According to r²SCAN with spin–orbit coupling, RbKBi2S4 (space group C2) has a spin-splitting energy ΔE (VB) of 1 meV, a conduction-electron spin splitting of 16 meV and a conduction-band spin-splitting constant α of 0.14 eV Å.
According to r²SCAN with spin–orbit coupling, Rb2Al2O(AsO4)2 (space group P-1) has a spin-splitting energy ΔE (VB) of 0.00 meV, a valence-band spin-splitting coefficient α of 0.00 eV Å, a conduction-electron spin splitting of 0.00 meV and a conduction-band spin-splitting constant α of 0.00 eV Å.